Q: What does a relaxation time of 10 fs in r2SCAN with spin-orbit coupling give for CuGeSiP$_3$ (space group Cc) (temperature: 300, doping: 20)?
A: The doping-optimized n-type power factor at 300 K for a 10 fs scattering time is 9.4 μW/(cm K²) and the p-type PF_max (300 K, τ = 10 fs) is 13.4 μW/(cm K²).

Q: What does a relaxation time of 10 fs in r2SCAN with spin-orbit coupling give for SrH$_2$ (space group P4/nmm) (temperature: 300, doping: 20)?
A: The doping-optimized n-type power factor at 300 K for a 10 fs scattering time is 11.7 μW/(cm K²) and the p-type PF_max (300 K, τ = 10 fs) is 5.5 μW/(cm K²).